Calculated properties

Crystal	Symmetry	Theory	Result
orthorhombic LiBiO₂	Ibam	r2SCAN	unit cell volume (32 atoms) 469.4 Å³
cubic Sc₂Pd₃PtGa₂	Pn3̄m	r2SCAN	unit cell volume 255.0 Å³; number of atoms in the cell 16
orthorhombic MoNi	Pmma	MACE-MPA-0 (machine-learned potential)	unit cell volume 52.58 Å³; number of atoms in the cell 4; volume per atom 13.15 Å³
rhombohedral C₆H₁₈B₃Cl₆N₃Ge₃	R3c	HSE06+D3(BJ)	unit cell volume (hexagonal axes) 3055 Å³; number of formula units Z 6
Mg6CdZnO8	C2/m	vdW-DF	unit cell volume (32 atoms) 340.2 Å³; volume per atom 10.63 Å³
tetragonal TaCr₇	I4/mmm	r2SCAN	unit cell volume (Z = 2) 195.1 Å³
rhombohedral Al₃GaSb₃P	R3m	HSE06	unit cell volume (hexagonal axes) 643.2 Å³; number of formula units Z 3
RuW3Ni2Ag2Al8	Fmmm	BEEF-vdW	unit cell volume 944.8 Å³; number of formula units Z 4
rhombohedral CBrCl₃	R3m	rev-vdW-DF2	unit cell volume (hexagonal axes) 427.8 Å³; number of formula units Z 3
SrPdSb	Cmcm	vdW-DF2	unit cell volume (Z = 4) 359.5 Å³
Cs4CaP	P4/nmm	r2SCAN	unit cell volume (12 atoms) 850.2 Å³
monoclinic KNaLiAs	P2₁/m	r2SCAN	unit cell volume 205.6 Å³; number of atoms in the cell 8
tetragonal BaAuSn₂Ge	I4mm	WC	unit cell volume (Z = 2) 258.5 Å³
monoclinic CoPt₂NiSi₄	Pm	MACE-MPA-0 (machine-learned potential)	unit cell volume 108.5 Å³; number of atoms in the cell 8
CaGa2S2Se2	Cccm	PBEsol	unit cell volume 641.9 Å³; number of atoms in the cell 28; volume per atom 22.93 Å³
trigonal Cd₇HgS₆Se₂	P3m1	HSE06	unit cell volume (16 atoms) 423.5 Å³
monoclinic TlAgF₄	C2/c	r2SCAN	unit cell volume (Z = 4) 347.3 Å³; volume per atom 14.47 Å³
spinel ZnAl₂S₄	-	r2SCAN+rVV10	unit cell volume 995.7 Å³; number of atoms in the cell 56
monoclinic Mg₂Pb₅S₅Se₂	Cm	PBEsol	unit cell volume 672.9 Å³; number of atoms in the cell 28
orthorhombic Ti₃Ru₃IrRh₂Al₃	Imm2	r2SCAN	unit cell volume (Z = 2) 332.5 Å³
cubic YRuZn₄	F4̄3m	r2SCAN	unit cell volume (24 atoms) 369.7 Å³
orthorhombic NaY(CO₃)F₂	Pnma	r2SCAN	unit cell volume 401.9 Å³; number of formula units Z 4
orthorhombic Cu₂Au₃Al₂	Immm	r2SCAN	unit cell volume 209.6 Å³; number of formula units Z 2; volume per atom 14.97 Å³
tetragonal ZrTi₃O₈	P4̄m2	SevenNet-0 (machine-learned potential)	unit cell volume 150.5 Å³; number of formula units Z 1
chalcopyrite CuGaTe₂	I4̄2d	r2SCAN	unit cell volume 437.0 Å³; number of atoms in the cell 16
cubic SrCa₃O₄	Pm3̄m	vdW-DF-C09	unit cell volume (8 atoms) 116.3 Å³
trigonal Hf₃S₃TeSe₂	P31m	PBE+D3(BJ)	unit cell volume (Z = 1) 214.8 Å³
trigonal Y₃AsTe₂	P3̄m1	r2SCAN+rVV10	unit cell volume 164.5 Å³; number of atoms in the cell 6
AgMnBr3	R-3	r2SCAN+U+rVV10	unit cell volume (hexagonal axes, 30 atoms) 779.7 Å³
orthorhombic Nb₄S₅	Cmc2₁	r2SCAN+rVV10	unit cell volume (Z = 4) 617.8 Å³
cubic Au₄Al	P2₁3	EAM (force field)	unit cell volume 345.4 Å³; number of formula units Z 4
monoclinic Nb₄AsP₃	Cm	MACE-MPA-0 (machine-learned potential)	unit cell volume (16 atoms) 255.9 Å³